Calculated properties

Task: estimate the r2SCAN result for ordered Sn0.5Si0.5O2 (#149) (+1.5% biaxial strain parallel to (0001)).
Answer: conduction-band effective mass 0.64 m_0

Task: estimate the r2SCAN result for SrNb2O4 (#57).
Answer: lattice thermal conductivity along the most conductive direction at 300 K (BTE, r2SCAN) 28.96 W/m·K

Q: What does r2SCAN+rVV10 give for InTeS (#14) (remark: without LO-TO splitting)?
A: The highest phonon wavenumber at q = 0 (without LO–TO splitting) is 322 cm-1.

Task: estimate the r2SCAN result for Pd13In2 (#2).
Answer: electronic density of states at the Fermi level N(E_F) 1.14 per eV per atom

Task: estimate the r2SCAN result for BiReO4 (#63).
Answer: CIE L* 67, CIELAB a* (+ red, − green) 3, b* value 25 and chroma C* 25

Task: estimate the PET-OMAD-S (machine-learned potential) result for NbW2Mo9 (#71).
Answer: bulk modulus B 257 GPa

Q: What does HSE06 give for the tin-cadmium pair (Sn_Ga–Cd_Ga) in wurtzite GaN (#186) (remark: shallow levels aren't counted)?
A: The highest stable charge state q_max is 1 e and the minimum stable charge is 0 e.

Q: What does r2SCAN give for CaAg2Ge (#8)?
A: The average Ca Bader charge is 1.40 e, the average Ag Bader charge is -0.45 e and the average Ge Bader charge is -0.51 e.

Task: estimate the evGW0@r2SCAN result for Zn2SnGeW2O12 (#147).
Answer: computed direct band gap 4.223 eV

Q: What does LDA give for the (10-10) facet of B8 AlP (film thickness 18.6 Å)?
A: The work function is 5.8 eV.

In the lab, SnO2 (tetragonal, P42/mnm) shows a band gap of 3.54 eV (300 K).
Q: What does r2SCAN give for SnO2 (#82)?
A: The computed band gap E_g is 3.0 eV.

Task: estimate the rVV10 result for TaSn2S4Se2 (P1).
Answer: average DOS within approximately ±0.4 eV of the Fermi level 0.275 states/eV per atom

Q: What does r2SCAN give for Sr2MgRhO6 (#87) (calculated at 300 K)?
A: The single-grain lattice thermal conductivity κ_l (a axis, 100 nm grain) is 2.3 W/m·K, the intragranular κ_lat along the b axis (grain size 100 nm) is 2.3 W/m·K and the phonon thermal conductivity in the c direction inside one 100 nm grain is 2.5 W/m·K.

Q: What does r2SCAN with spin–orbit coupling give for holes in Li4WO5 (#2)?
A: The absolute Seebeck coefficient S(T = 900 K) at doping level N = 1e+18 cm⁻³ is 862 μV/K, the absolute Seebeck coefficient S(T = 900 K) at doping level N = 1e+19 cm⁻³ is 664 μV/K, the absolute Seebeck coefficient S(T = 900 K) at doping level N = 1e+20 cm⁻³ is 466 μV/K and the absolute Seebeck coefficient S(T = 900 K) at doping level N = 1e+21 cm⁻³ is 268 μV/K.

Q: What does r2SCAN+rVV10 give for monolayer InSe on CuZn(110)?
A: The unrelaxed work of separation W_sep is 0.470 J m⁻², the interlayer spacing at the contact is 2.669 angstrom, the contact work function is 4.875 eV and the VL shift on addition of the two-dimensional layer is -0.463 eV.

Q: What does PBEsol give for HfPd2P2 (#164)?
A: The cell volume per atom is 16 Å³/atom.

Q: What does r2SCAN+rVV10 with HSE06 band edges give for orthorhombic RuAs2(001) covered by hexagonal MoS2(0001)?
A: The valence-band offset (MoS2 minus RuAs2) is -0.173 eV and the conduction-band offset (MoS2 minus RuAs2) is 0.275 eV.

Task: estimate the PET-OMAD-S (machine-learned potential) result for InAlBSb3 (Pmn21) (remark: without LO-TO splitting).
Answer: highest phonon wavenumber at q = 0 (without LO–TO splitting) 513 cm-1

Task: estimate the r2SCAN with spin–orbit coupling result for TlBiS2 (#166) (remark: The undoped crystal's own electrons and holes change the coefficient by 10 μV/K or more up to 10¹⁸ per cm³ at 300 K, up to 10¹⁹ at 600 K and up to 10¹⁹ at 900 K, and the second set's often at heavier doping and lower temperature too. Those values, of which some even have their sign reversed, hang on the gap, and on giving electrons and holes the same relaxation time. r2SCAN usually makes a gap too narrow. HSE06 gives these bands a gap of 0.27 eV).
Answer: Seebeck coefficient at zero doping and T = 300 K -26 μV/K, Seebeck coefficient at zero doping and T = 600 K -38 μV/K and Seebeck coefficient at zero doping and T = 900 K -39 μV/K

Q: What does r2SCAN give for RuRhPt (Pmmn)?
A: The zz component of the Ru electric-field-gradient tensor in its principal axis system is 1.58 ×10²¹ V/m², the η of the EFG at Ru is 0.69, the magnitude of C_Q(Ru) is 17.6 MHz, the highest NQR transition frequency for Ru is 4.90 MHz, the zz component of the Rh electric-field-gradient tensor in its principal axis system is -0.55 ×10²¹ V/m² and the η of the EFG at Rh is 0.47.

Q: What does r2SCAN give for Ca2CuIn3 (#8)?
A: The net spin moment is 0.0 μ_B/atom.

Q: What does r2SCAN+rVV10 give for C7H6BNO2 (#43)?
A: The hole eff. mass (c direction) is 26 m_0 and the hole effective mass along a is 44 m_0.

Task: estimate the r2SCAN result for La5Ni2Zn (#140).
Answer: electronic density of states at the Fermi level N(E_F) 0.91 per eV per atom

Task: estimate the r2SCAN result for the (1 5 0) facet of SrMg4Ag (#63) (remark: on (150), next to Mg and Sr).
Answer: r²SCAN barrier height E_b for dissociative chemisorption of gaseous H2 0.415 eV, kinetic barrier to dissociation of surface-bound H2 with the r2SCAN meta-GGA 0.49 eV, r2SCAN saddle-point energy for H2 dissociation 0.42 eV and final-state energy for H2 dissociation onto adjacent sites (r2SCAN) -0.64 eV

Q: What does r2SCAN+rVV10 give for ZrAt2Cl (#63)?
A: The average QTAIM atomic volume of Zr is 15.2 Å^3, the average QTAIM atomic volume of At is 49.9 Å^3 and the average QTAIM atomic volume of Cl is 31.0 Å^3.

Q: What does r2SCAN+rVV10 give for LaBi2 (#64)?
A: The D_calc is 9.33 g cm⁻³, the ΔE vs. competing phases is 6 meV atom⁻¹, the cohesive energy is 3.96 eV per atom and the Fermi-level density of states is 0.30 per eV per atom.

Task: estimate the r2SCAN result for Ca2AgAu3Zn4 (P-4m2).
Answer: average Ca Bader charge 1.46 e, average Ag Bader charge -0.29 e, average Au Bader charge -1.14 e and average Zn Bader charge 0.20 e

Q: What does r2SCAN with HSE06 band edges give for oxygen-site fluorine in ZnC2O4 (#14) (on the 4e position, fractional coordinates 0.2, 0.2, 0.82) (remark: further charges may be stable)?
A: The E_ZPL (hole capture, initial charge 0) is 3.24 eV, the reorganization energy for hole capture by the q = 0 defect is 1.31 eV, the mean phonon energy ħω for hole capture at q = 0 is 144 meV, the classical barrier ΔE_b for non-radiative hole capture in the 0 charge state is 0.70 eV and the vertical emission energy for radiative hole capture by the 0 state is 1.92 eV.

Task: estimate the r2SCAN+rVV10 result for Rb3Mg2PuCl9 (#164).
Answer: formation energy relative to the convex hull 46 meV atom⁻¹, cohesive energy 3.71 eV per atom, D_calc 3.49 g cm⁻³ and formation enthalpy with spin-orbit coupling -2.247 eV per atom

Q: What does r2SCAN give for CrFeAs (#189)?
A: The per-atom electron population of the occupied As(4p) states is 4.1 and the band center ε_4p − E_F of occupied As states is -4.50 eV.

Q: What does r2SCAN with HSE06 band edges give for beryllium-site aluminum in Be2GeSiP4 (#82) (Wyckoff site 2c, atomic coordinates 0, 0.5, 0.25)?
A: The (1+/0) charge transition level above the VBM is 1.53 eV and the (1+/0) charge transition level below the CBM is 0.04 eV.

Task: estimate the r2SCAN with HSE06 band edges result for the CoSi2/ZnS(001) interface (remark: this method failed a lab check: a barrier's change between two contacts on one III–V crystal; this method failed a lab check: a barrier's change between two nitrides or other such compounds on Si or Ge).
Answer: Schottky barrier height for electrons 1.76 eV and Schottky barrier height for holes 1.60 eV